Computed values

[r²SCAN+rVV10] H4O5S (P21/c, no. 14): electric field gradient Vzz at S = 4.25 ×10²¹ V/m², EFG asymmetry parameter η at the S site = 0.27, magnitude of the S quadrupole coupling constant = 7.13 MHz, highest nuclear quadrupole resonance frequency of sulfur = 3.61 MHz
[r²SCAN+rVV10] ZrTlS2Cl (P21/m, no. 11): electric field gradient Vzz at Cl = 6.44 ×10²¹ V/m², EFG asymmetry parameter η at the Cl site = 0.11, magnitude of the Cl quadrupole coupling constant = 12.7 MHz, highest nuclear quadrupole resonance frequency of chlorine = 6.37 MHz
[r²SCAN+rVV10] NiYRbS3 (P21/m, no. 11): electric field gradient Vzz at Ni = 3.76 ×10²¹ V/m², EFG asymmetry parameter η at the Ni site = 0.97, magnitude of the Ni quadrupole coupling constant = 14.7 MHz, highest nuclear quadrupole resonance frequency of nickel = 8.45 MHz
[DFT (r2SCAN)] CdSbO2Cl (P21/m, no. 11): electric field gradient Vzz at Cd = 7.64 ×10²¹ V/m², EFG asymmetry parameter η at the Cd site = 0.43, electric field gradient Vzz at Sb = -34.4 ×10²¹ V/m², EFG asymmetry parameter η at the Sb site = 0.33, magnitude of the Sb quadrupole coupling constant = 452 MHz, highest nuclear quadrupole resonance frequency of antimony = 133 MHz
[DFT (r2SCAN)] FeMg3Sc4 (P4/mmm, no. 123): electric field gradient Vzz at Fe = 1.61 ×10²¹ V/m², EFG asymmetry parameter η at the Fe site = 0.00
[DFT (r2SCAN)] YIrGa6 (P4/mmm): electric field gradient Vzz at Y = 6.04 ×10²¹ V/m², EFG asymmetry parameter η at the Y site = 0.00
[DFT (r2SCAN)] SnPdLaGe (Cmcm, no. 63): electric field gradient Vzz at Ge = -9.62 ×10²¹ V/m², EFG asymmetry parameter η at the Ge site = 0.05, magnitude of the Ge quadrupole coupling constant = 45.6 MHz, highest nuclear quadrupole resonance frequency of germanium = 7.60 MHz
[r²SCAN+rVV10] LaBiOS2 (P4/nmm): electric field gradient Vzz at La = 10.4 ×10²¹ V/m², EFG asymmetry parameter η at the La site = 0.00, magnitude of the La quadrupole coupling constant = 51.6 MHz, highest nuclear quadrupole resonance frequency of lanthanum = 11.1 MHz, electric field gradient Vzz at Bi = -60.9 ×10²¹ V/m², EFG asymmetry parameter η at the Bi site = 0.00
[DFT (r2SCAN)] Ca2Ir3PtGe4 (P-4m2): electric field gradient Vzz at Ca = 1.35 ×10²¹ V/m², EFG asymmetry parameter η at the Ca site = 0.16, magnitude of the Ca quadrupole coupling constant = 1.33 MHz, highest nuclear quadrupole resonance frequency of calcium = 0.284 MHz
[r²SCAN+rVV10] CsTmCdTe3 (Cmcm): electric field gradient Vzz at Cs = 3.66 ×10²¹ V/m², EFG asymmetry parameter η at the Cs site = 0.20, magnitude of the Cs quadrupole coupling constant = 0.304 MHz, highest nuclear quadrupole resonance frequency of cesium = 0.065 MHz, electric field gradient Vzz at Cd = -4.99 ×10²¹ V/m², EFG asymmetry parameter η at the Cd site = 0.46
[r²SCAN+U] NiY2B4O10 (P21/c, no. 14): electric field gradient Vzz at Y = 8.02 ×10²¹ V/m², EFG asymmetry parameter η at the Y site = 0.25, electric field gradient Vzz at Ni = -6.12 ×10²¹ V/m², EFG asymmetry parameter η at the Ni site = 0.78, magnitude of the Ni quadrupole coupling constant = 24.0 MHz, highest nuclear quadrupole resonance frequency of nickel = 13.2 MHz
[DFT (r2SCAN)] Fe8Nb3Hf (P3m1, no. 156): electric field gradient Vzz at Hf = 2.36 ×10²¹ V/m², EFG asymmetry parameter η at the Hf site = 0.00, magnitude of the Hf quadrupole coupling constant = 192 MHz, highest nuclear quadrupole resonance frequency of hafnium = 41.2 MHz
[DFT (r2SCAN)] LaRh2As2 (I4/mmm): electric field gradient Vzz at La = -1.43 ×10²¹ V/m², EFG asymmetry parameter η at the La site = 0.00, magnitude of the La quadrupole coupling constant = 7.12 MHz, highest nuclear quadrupole resonance frequency of lanthanum = 1.53 MHz, electric field gradient Vzz at As = 3.18 ×10²¹ V/m², EFG asymmetry parameter η at the As site = 0.00
[DFT (r2SCAN)] Ta2Nb10RuAu3 (Pmmm): electric field gradient Vzz at Ta = -16.0 ×10²¹ V/m², EFG asymmetry parameter η at the Ta site = 0.87, magnitude of the Ta quadrupole coupling constant = 1225 MHz, highest nuclear quadrupole resonance frequency of tantalum = 241 MHz, electric field gradient Vzz at Ru = 0.48 ×10²¹ V/m²
[DFT (r2SCAN)] Al12Pd6La (R-3m, no. 166): electric field gradient Vzz at La = -3.93 ×10²¹ V/m², EFG asymmetry parameter η at the La site = 0.00, magnitude of the La quadrupole coupling constant = 19.6 MHz, highest nuclear quadrupole resonance frequency of lanthanum = 4.19 MHz, electric field gradient Vzz at Pd = -1.87 ×10²¹ V/m², EFG asymmetry parameter η at the Pd site = 0.86
[DFT (r2SCAN)] FeRuP (Pnma): electric field gradient Vzz at Fe = 2.57 ×10²¹ V/m², EFG asymmetry parameter η at the Fe site = 0.93, electric field gradient Vzz at Ru = -4.42 ×10²¹ V/m², EFG asymmetry parameter η at the Ru site = 0.86, magnitude of the Ru quadrupole coupling constant = 49.2 MHz, highest nuclear quadrupole resonance frequency of ruthenium = 13.3 MHz
[DFT (r2SCAN)] SrIrSn2 (P21/m): electric field gradient Vzz at Sr = 3.16 ×10²¹ V/m², EFG asymmetry parameter η at the Sr site = 0.13, magnitude of the Sr quadrupole coupling constant = 23.3 MHz, highest nuclear quadrupole resonance frequency of strontium = 3.88 MHz
[r²SCAN+U] MnBiSr3O6 (P21/c, no. 14): electric field gradient Vzz at Bi = -51.2 ×10²¹ V/m², EFG asymmetry parameter η at the Bi site = 0.14, magnitude of the Bi quadrupole coupling constant = 523 MHz, highest nuclear quadrupole resonance frequency of bismuth = 87.0 MHz, electric field gradient Vzz at Mn = -1.08 ×10²¹ V/m², EFG asymmetry parameter η at the Mn site = 0.30
[DFT (r2SCAN)] CdLi3Na3Cl8 (R-3m, no. 166): electric field gradient Vzz at Na = -0.24 ×10²¹ V/m², EFG asymmetry parameter η at the Na site = 0.66, magnitude of the Na quadrupole coupling constant = 0.613 MHz, highest nuclear quadrupole resonance frequency of sodium = 0.328 MHz, electric field gradient Vzz at Li = -0.013 ×10²¹ V/m², EFG asymmetry parameter η at the Li site = 0.06
[r²SCAN+rVV10] PtLiRbCl6 (P312, no. 149): electric field gradient Vzz at Rb = -4.15 ×10²¹ V/m², EFG asymmetry parameter η at the Rb site = 0.00, magnitude of the Rb quadrupole coupling constant = 13.4 MHz, highest nuclear quadrupole resonance frequency of rubidium = 6.70 MHz, electric field gradient Vzz at Li = 0.026 ×10²¹ V/m², EFG asymmetry parameter η at the Li site = 0.00
[DFT (r2SCAN)] Rh2RuSc3 (P4/mmm, no. 123): electric field gradient Vzz at Ru = 2.70 ×10²¹ V/m², EFG asymmetry parameter η at the Ru site = 0.00, magnitude of the Ru quadrupole coupling constant = 30.1 MHz, highest nuclear quadrupole resonance frequency of ruthenium = 9.02 MHz, electric field gradient Vzz at Rh = -1.52 ×10²¹ V/m², EFG asymmetry parameter η at the Rh site = 0.00
[r²SCAN+U] TlPu3O9 (P-1): electric field gradient Vzz at Tl = -15.1 ×10²¹ V/m², EFG asymmetry parameter η at the Tl site = 0.26
[DFT (r2SCAN)] ZrFeCoP2 (I-4m2): electric field gradient Vzz at Co = 1.06 ×10²¹ V/m², EFG asymmetry parameter η at the Co site = 0.00, magnitude of the Co quadrupole coupling constant = 10.8 MHz, highest nuclear quadrupole resonance frequency of cobalt = 2.31 MHz, electric field gradient Vzz at P = 4.82 ×10²¹ V/m², EFG asymmetry parameter η at the P site = 0.25
[r²SCAN+rVV10] RbK2SeF (P4/mmm): electric field gradient Vzz at Rb = -4.34 ×10²¹ V/m², EFG asymmetry parameter η at the Rb site = 0.00, magnitude of the Rb quadrupole coupling constant = 14.0 MHz, highest nuclear quadrupole resonance frequency of rubidium = 7.01 MHz, electric field gradient Vzz at K = -2.71 ×10²¹ V/m², EFG asymmetry parameter η at the K site = 0.08